DFT results

PBEsol, quasi-harmonic to first order, at constant pressure, with the electrons' part, if any predicts that Os3W (P6_3/mmc) has a heat capacity at constant pressure at 300 K by PBEsol of 98.0 J/(mol K).
PBEsol, quasi-harmonic to first order, at constant pressure, with the electrons' part, if any gives In4LaBa2B4N4 (P-6m2) a heat capacity at constant pressure at 300 K by PBEsol of 267 J/(mol K).
PBEsol, quasi-harmonic to first order, at constant pressure, with the electrons' part, if any predicts that Ir2RhNi2 (C2/m) has a heat capacity at constant pressure at 300 K by PBEsol of 123.5 J/(mol K).
PBEsol, quasi-harmonic to first order, at constant pressure, with the electrons' part, if any gives Zn6Nd2Ge3 (P-62m) a heat capacity at constant pressure at 300 K by PBEsol of 272 J/(mol K).
PBEsol, quasi-harmonic to first order, at constant pressure, with the electrons' part, if any gives MnCrSi2 (P2_1) a heat capacity at constant pressure at 300 K by PBEsol of 87.6 J/(mol K).
PBEsol, quasi-harmonic to first order, at constant pressure, with the electrons' part, if any predicts that ordered Ba0.5Ca0.5LaOF3 (P4mm) has a heat capacity at constant pressure at 300 K by PBEsol of 138.6 J/(mol K).
PBEsol, quasi-harmonic to first order, at constant pressure, with the electrons' part, if any gives MAX-phase chromium aluminum carbide (Cr2AlC) a heat capacity at constant pressure at 300 K by PBEsol of 78.8 J/(mol K). Measurements on it find a heat capacity of 84 J/(mol K) (ceramic, 298 K).
PBEsol, quasi-harmonic to first order, at constant pressure, with the electrons' part, if any predicts that BiSc3As (Pnma) has a heat capacity at constant pressure at 300 K by PBEsol of 123.5 J/(mol K).
PBEsol, quasi-harmonic to first order, at constant pressure, with the electrons' part, if any gives Pd7Fe5 (C2/m) a heat capacity at constant pressure at 300 K by PBEsol of 296 J/(mol K).
PBEsol, quasi-harmonic to first order, at constant pressure, with the electrons' part, if any gives KNa4Ca4As4O16F (I-4) a heat capacity at constant pressure at 300 K by PBEsol of 612 J/(mol K).